Computed values

- ZnCr2TiO6 [R3]: r2SCAN+U electric field gradient V_zz at Zn 6.54 ×10²¹ V/m², EFG asymmetry parameter η at the Zn site 0.00, unsigned quadrupole coupling constant (QCC) of Zn 19.3 MHz, highest nuclear quadrupole resonance frequency of zinc 5.79 MHz, electric field gradient V_zz at Ti 3.55 ×10²¹ V/m², EFG asymmetry parameter η at the Ti site 0.00
- Pt2AgCu2 [I4mm]: PET-OMat-S (machine-learned potential) VRH shear modulus G 54.97 GPa, Hill-averaged Young's modulus 148.0 GPa, elastic constant C11 254.3 GPa, elastic constant C12 106.1 GPa, elastic constant C13 138.6 GPa, elastic constant C33 179.3 GPa
- amorphous Hf33.33O66.67, Tl-on-Hf substitution (Tl_Hf), site average: r2SCAN meta-GGA (remark: the same calculation in HSE06 failed its lab check; a learned potential made the glass) ε(0/1-) − E_v 0.45 eV, ε(1-/2-) − E_v 3.10 eV, ε(2-/3-) − E_v 2.07 eV, ε(1-/3-) − E_v 2.59 eV
- Y6Ir2O [P21/c]: r2SCAN meta-GGA Y 4d partial density of states at the Fermi level per eV per Y atom 0.87, Ir 5d partial density of states at the Fermi level per eV per Ir atom 0.26, O 2p partial density of states at the Fermi level per eV per O atom 0.041
- C24H26Co [P-1]: r2SCAN+rVV10 magnetic moment on the cobalt atom 0.80 Bohr magnetons
- amorphous SnO2-ZnO (molar ratio 73:27): r2SCAN+rVV10 (remark: a learned potential made the glass; this method failed its lab check; its conductivities tend to be low) thermal conductivity (Allen-Feldman, 100 K) 0.445 W/(m·K), thermal conductivity (Allen-Feldman, 150 K) 0.593 W/(m·K), thermal conductivity (Allen-Feldman, 200 K) 0.695 W/(m·K), thermal conductivity (Allen-Feldman, 250 K) 0.767 W/(m·K), thermal conductivity (Allen-Feldman, 400 K) 0.879 W/(m·K), thermal conductivity (Allen-Feldman, 500 K) 0.912 W/(m·K)
- Pd3Au4Bi [Immm]: r2SCAN meta-GGA DOS at the Fermi level (SOC included) 0.46 per eV per atom
- RbLiHfO3 [C2/c]: GW (G0W0 from r2SCAN) calculated band gap 6.87 eV
- Y2ZnRhO6 [P21/c]: r2SCAN meta-GGA Rh–O nearest-neighbor distance 1.98 Å, Zn–O nearest-neighbor distance 2.06 Å, Y–O nearest-neighbor distance 2.24 Å
- BaGdO3 [Imma]: r2SCAN meta-GGA unsigned quadrupole coupling constant (QCC) of Gd 116 MHz, highest nuclear quadrupole resonance frequency of gadolinium 59.2 MHz
- Rb3RuO5 [P3121]: r2SCAN meta-GGA average Bader volume per Rb atom 25.6 Å³, average Bader volume per Ru atom 10.7 Å³, average Bader volume per O atom 17.1 Å³
- LiGaSiO4 [R3]: r2SCAN meta-GGA band-gap shift per unit pressure 38.6 meV/GPa, calculated volume deformation potential of the band gap a_V -3.77 eV, calculated dE_g^dir/d ln V -3.65 eV, K 97.9 GPa
- NiCuAl [Cmcm], (001) surface, 5.7 Å film: DFT-LDA (remark: doubtful) density of states within about 0.2 eV of the Fermi energy 0.421 states/eV per atom
- Ag2CdGeTe4 [I-4]: HSE06 with spin–orbit coupling undoped thermopower S at 600 K with relaxation time inversely proportional to the DOS -507 μV/K, undoped thermopower S at 900 K with relaxation time inversely proportional to the DOS -329 μV/K
- NbZnGa [P4/nmm]: PBEsol+DMFT max. long-lived d moment (PM state) 0.070 Bohr magnetons, max. instantaneous d moment 1.750 Bohr magnetons, quasiparticle mass renormalisation 1.107
- RbBiSiS4 [P21/c]: r2SCAN+rVV10 convex hull distance ΔE_hull 0.0 meV per atom, cohesive energy per atom 3.87 eV atom⁻¹, theoretical density 4.08 g/cm3, formation energy per atom including spin-orbit coupling -0.895 eV atom⁻¹ [measured: RbBiSiS4 (monoclinic): density 4.015 g/cm³ (153 K, X-ray density)]
- MnAu [P4/mmm], (112) surface: r2SCAN meta-GGA surface energy σ 1.33 J/m²
- NaAuF4 [I4/mcm]: r2SCAN meta-GGA K_0 39 GPa
- VCrIr2 [P4/mmm]: r2SCAN meta-GGA imaginary part of the interband dielectric function at 3 eV 27, imaginary part of the interband dielectric function at 5 eV 11
- spinel MgGa2O4 [Fd-3m]: r2SCAN meta-GGA EFG asymmetry parameter η at the O site 0.00, unsigned quadrupole coupling constant (QCC) of O 1.08 MHz, highest nuclear quadrupole resonance frequency of oxygen 0.324 MHz
- PS [C2/m]: HSE06+D3(BJ) calculated band gap 1.45 eV
- Ba2Au3Sn4Bi [P-4m2]: r2SCAN meta-GGA real part of the relative permittivity at 633 nm -3.4, imaginary part of the dielectric constant at a wavelength of 633 nm 21
- Fe14AlSn [Cmmm]: GGA-PBEsol theoretical density 8.317 g/cm3, avg. NN distance r_NN 2.426 Å, a-axis lattice constant 5.813 Å, unit cell dimension b 7.990 Å, c-axis length 7.974 Å, Sn-site bond length averaged over the 8 nearest neighbours 2.519 Å
- SrPt5P2 [Immm]: r2SCAN meta-GGA average Bader volume per Sr atom 16.5 Å³, average Bader volume per Pt atom 18.8 Å³, average Bader volume per P atom 13.0 Å³